Computed values

r2SCAN+D4 predicts that Cu6AuAl (P-6m2, No. 187) has a calculated energy band gap of 0.00 eV.
r2SCAN+rVV10 gives TaMo2Te4Se2 (R3m, No. 160) a calculated energy band gap of 0.00 eV.
DFT-r2SCAN gives LaTl7 (Fm-3m, No. 225) a calculated energy band gap of 0.00 eV.
DFT-HSE06 predicts that Ag2BeSnTe4 (I-42m, No. 121) has a calculated energy band gap of 0.29 eV.